melt-quenched amorphous Si$_{0.91}$B$_{0.09}$O$_{0.135}$N$_{1.213}$ by r2SCAN+rVV10 (remark: a learned potential made the glass) -> phonon heat capacity C$_v$(500 K) in the harmonic approximation 0.975 J/(g K), phonon heat capacity C$_v$(600 K) in the harmonic approximation 1.05 J/(g K)
YNi$_4$P$_2$(211) surface (#136) by r²SCAN (remark: on (211), N next to Y, H to Ni and Y) -> r2SCAN E$_{act}$ for NH$_3$_ads dissociation 0.89 eV, r²SCAN transition state energy for dissociative chemisorption of NH$_3$ -0.304 eV
ZrPt$_5$Sb (#123) by r²SCAN -> Re(ε) at 633 nm 19, imaginary part of the dielectric function at 633 nm 30
BaAgAs (P63/mmc) by HSE06 with spin–orbit coupling -> σ/τ (undoped, 300 K) 2.2e-06 ×10¹⁸ per Ω m s, σ/τ (undoped, 600 K) 0.0058 ×10¹⁸ per Ω m s, σ/τ (undoped, 900 K) 0.12 ×10¹⁸ per Ω m s
Pt$_4$AgBi (#216) by r²SCAN -> density of states at the Fermi level 0.75 per eV per atom
Ca6Si6O17(OH)2 (P-1) by diffusion Monte Carlo on cohesion (with LDA's fixed nodes, against r2SCAN) -> cohesive energy correction ΔE$_{coh}$ from diffusion quantum Monte Carlo -0.05 eV/atom
Ti$_3$V$_2$P$_3$ (#193) by r²SCAN -> avg. Bader charge (Ti) 1.23 e, avg. Bader charge (V) 0.86 e, avg. Bader charge (P) -1.80 e
rock-salt strontium monotelluride, conduction electrons by r2SCAN with spin–orbit coupling -> Seebeck coefficient α for a doping density of 1e+18/cm³ at 600 K -572 μV/K, Seebeck coefficient α for a doping density of 1e+19/cm³ at 600 K -375 μV/K, Seebeck coefficient α for a doping density of 1e+20/cm³ at 600 K -187 μV/K, Seebeck coefficient α for a doping density of 1e+21/cm³ at 600 K -56 μV/K
Sc$_2$Pt$_3$Si$_2$ (#55), free holes by r2SCAN with spin–orbit coupling (remark: The undoped crystal's own electrons and holes change the coefficient by 10 μV/K or more up to 10²¹ per cm³ at 300 K, up to 10²¹ at 600 K and up to 10²¹ at 900 K, and the second set's often at heavier doping and lower temperature too. Those values hang on the overlap, and on giving electrons and holes the same relaxation time. HSE06 gives these bands no gap) -> Seebeck coefficient α for a doping density of 1e+18/cm³ at 600 K 12 μV/K, Seebeck coefficient α for a doping density of 1e+19/cm³ at 600 K 12 μV/K, Seebeck coefficient α for a doping density of 1e+20/cm³ at 600 K 12 μV/K, Seebeck coefficient α for a doping density of 1e+21/cm³ at 600 K 10 μV/K
YCuSe$_2$ (#62) by r²SCAN -> directional harmonic mean hole mass ⟨1/m$_h$*⟩⁻¹ 0.493 mₑ
Ca$_3$CuIn$_3$Si$_2$ (#189) by r²SCAN -> G 42.7 GPa, elastic modulus 103 GPa, lateral contraction ratio ν 0.21, theoretical density 4.81 g/cm3, hydrostatic bulk modulus 58.7 GPa, Ranganathan–Ostoja-Starzewski anisotropy index 0.08
melt-quenched amorphous (SiO$_2$)$_{0.802}$(B$_2$O$_3$)$_{0.156}$(Al$_2$O$_3$)$_{0.042}$ by r2SCAN with HSE06's shift (remark: a learned potential made the glass) -> theoretical Tauc gap 7.607 eV, refractive index at 633 nm 1.476
ThSnN (#129) by r2SCAN+rVV10 -> G 34 GPa, elastic modulus 88 GPa
La$_6$MoO$_{12}$ (#148), La$_\text{i}$ by r2SCAN with HSE06 band edges (remark: further charges may be stable) -> (3+/2+) defect level above the top of the valence band 2.55 eV, (3+/2+) defect level below the bottom of the conduction band 1.17 eV, (2+/1+) defect level above the top of the valence band 3.01 eV, (2+/1+) defect level below the bottom of the conduction band 0.71 eV
HoNbO4 (C2/c) by r2SCAN shifted to the HSE06 gap -> refractive index for 589 nm light polarised parallel to the b-axis 2.09, refractive index at 589 nm nearly normal to the bc plane 2.13, index of refraction at 589 nm for light polarized 8° from the c-axis 2.21
Hf2ZrS6 (Cm) by HSE -> theoretical bandgap energy 1.8 eV